Computed values

With DFT-r2SCAN, we obtain for beta-molybdenum trioxide (space group P21/c, no. 14) a unit cell volume of 217.8 Å³ and a number of formula units Z of 4.
Calculations on rock-salt ScP (space group Fm-3m) with DFT-r2SCAN yield a unit cell volume (Z = 4) of 150.4 Å³.
With AM05, we obtain for ordered W0.5Mo0.5 (space group P4/nmm, no. 129) a conventional cell volume of 61.86 Å³, a number of atoms in the cell of 4 and a volume per atom of 15.46 Å³.
With DFT-r2SCAN, we obtain for AlCNW (space group P63mc, no. 186) a unit cell volume of 75.12 Å³ and a number of atoms in the cell of 8.
Calculations on ordered Sr1.5Ca1.5Ag2Zn (space group C2/m, no. 12) with HSE12 yield a unit cell volume of 686.8 Å³ and a number of atoms in the cell of 24.
Calculations on GST (Ge2Sb2Te5) (space group Cm, no. 8) with PET-OMat-S (machine-learned potential) yield a volume of the conventional unit cell of 581.8 Å³, a number of atoms in the cell of 18 and a volume per atom of 32.32 Å³.
With HSEsol, we obtain for RbLiMg2Bi2 (space group P4/nmm) a unit cell volume of 361.0 Å³ and a number of formula units Z of 2.
With MACE-MPA-0 (machine-learned potential), we obtain for Al2LaSiZn (space group I4mm, no. 107) a conventional cell volume of 196.6 Å³ and a number of formula units Z of 2.
Calculations on Ba2F3Hf2N3 (space group P-4m2, no. 115) with PET-MAD-S 1.6 (machine-learned potential) yield a unit cell volume (Z = 1) of 154.9 Å³.
Calculations on AsTe (space group C2/m) with DFT-r2SCAN yield a unit cell volume of 273.5 Å³ and a number of atoms in the cell of 8.
With r²SCAN+rVV10, we obtain for AuCu3-type Bi3La a unit-cell volume (4 atoms) of 123.2 Å³.
With Stillinger-Weber (force field), we obtain for SeTe2Zn3 (space group Cc, no. 9) a unit cell volume (Z = 4) of 634.5 Å³.
Calculations on CuNi2Zn (space group Fm-3m, no. 225) with DFT (LDA) yield a cell volume of 172.2 Å³, a number of formula units Z of 4 and a volume per atom of 10.76 Å³.
With DFT-r2SCAN, we obtain for BCo3GaGd (space group P6/mmm, no. 191) a cell volume (Z = 2) of 153.7 Å³.
Calculations on NTaV (space group P4/nmm, no. 129) with RPBE yield a volume of the conventional unit cell (Z = 2) of 71.58 Å³.
Calculations on F6KMn2Rb (space group Fm-3m, no. 225) with DFT-PBEsol (remark: not the ground state) yield a cell volume V of 601.2 Å³ and a number of formula units Z of 4.
Calculations on C2CuN2Se2 (space group P-1, no. 2) with r²SCAN+D3(BJ) yield a unit cell volume (Z = 1) of 129.8 Å³.
With DFT-PBEsol, we obtain for EuSi3 (space group P4/mmm, no. 123) a unit cell volume of 68.78 Å³ and a number of atoms in the cell of 4.
With DFT-r2SCAN, we obtain for VSi2 (space group I4/mmm) a unit cell volume (Z = 2) of 75.36 Å³.
Calculations on C13H16BF2NO3 (space group P1) with r²SCAN+rVV10 yield a cell volume (72 atoms) of 659.5 Å³.
Calculations on rhombohedral BiAlO3 (space group R3c) with r²SCAN+D3(BJ) yield a unit-cell volume (hexagonal axes) of 329.1 Å³ and a number of formula units Z of 6.
Calculations on GePtTe (space group P213, no. 198) with PBEsol0 yield a unit cell volume (12 atoms) of 239.1 Å³ and a volume per atom of 19.92 Å³.
Calculations on MgNa2S4Sn (space group I-4, no. 82) with DFT-r2SCAN yield a cell volume (16 atoms) of 410.1 Å³.
With r²SCAN+D3(BJ), we obtain for GaLuO3 (space group Imm2) a unit-cell volume (Z = 4) of 221.3 Å³.
With rVV10, we obtain for C23H12F3NO6S4 (space group P-1, no. 2) a unit cell volume (98 atoms) of 1090 Å³.
Calculations on Lu7Ni2Te2 (space group Imm2, no. 44) with DFT-PBE yield a unit cell volume (22 atoms) of 544.1 Å³.
With PET-MAD-S 1.6 (machine-learned potential), we obtain for MgZnSc4Se8 (space group F-43m) a unit cell volume of 1363 Å³ and a number of formula units Z of 4.
With r²SCAN+rVV10, we obtain for tungsten diselenide (WSe2) (space group P-6m2, no. 187) a unit-cell volume of 191.6 Å³ and a number of formula units Z of 3.
Calculations on AlIrTa (space group P-62m, no. 189) with DFT-r2SCAN yield a unit cell volume of 139.7 Å³ and a number of formula units Z of 3.
Calculations on Al2SnS4 (space group Cccm) with r²SCAN+rVV10 yield a volume of the unit cell (28 atoms) of 624.1 Å³.
Calculations on Mg5InGa (space group C2/m) with DFT-r2SCAN yield a unit-cell volume (Z = 4) of 601.7 Å³ and a volume per atom of 21.49 Å³.
Calculations on Si6C5Ge (space group Cm) with DFT-PBE yield a unit cell volume (24 atoms) of 287.6 Å³ and a volume per atom of 11.98 Å³.